Computed values

Co7Ni (space group Fm-3m) | PBEsol+SOC | total magnetic moment per formula unit 11.97 μB
thiospinel CuIr2S4 | r²SCAN+rVV10 | magnetic moment per formula unit 0.00 μB
HfTe2 (space group Fd-3m) | r²SCAN+rVV10 | magnetic moment 0.00 μB/formula unit
CaY2O4 (space group Fd-3m) | r2SCAN meta-GGA | net moment per formula unit 0.00 μB
MoTe2 (space group R-3m) | r²SCAN+rVV10 | magnetic moment 0.00 μB per formula unit
ScGe2As3S (space group P3m1) | r²SCAN+rVV10 | magnetic moment 0.00 μB/formula unit
cubic RbNaTa2O6 (space group Fm-3m) | r2SCAN meta-GGA | net magnetic moment per formula unit 0.00 μB
rhombohedral PbYBiZrO6 (space group R3) | r²SCAN+rVV10 | magnetic moment 0.00 μB/formula unit
monoclinic Hf3Tl2C2 (space group C2/m) | r2SCAN meta-GGA | total spin moment 0.00 μB per formula unit
rhombohedral RbICl2 (space group R-3m) | r²SCAN+rVV10 | total spin moment 0.00 μB/formula unit
cubic Cs3Ga9Al4As10 (space group Pm-3) | r²SCAN+rVV10 | total spin moment 0.00 μB/formula unit
orthorhombic Pt3Ga2Al3Si (space group Imm2) | DFT (PBEsol) | magnetic moment per formula unit 0.00 μB
trigonal KGaPaBr6 (space group P-31c) | r²SCAN+rVV10 | magnetic moment 1.00 μB per formula unit
monoclinic AuRuF6 (space group C2/m) | r²SCAN+rVV10 | net magnetic moment 0.00 μB per formula unit
trigonal VSn2Pt2S10 (space group P-3m1) | DFT-LDA (remark: another spin order may be lower) | magnetic moment per formula unit 1.02 μB
trigonal Co2Os3Ir4C (space group P-3m1) | DFT (PBEsol) | magnetic moment per formula unit 0.00 μB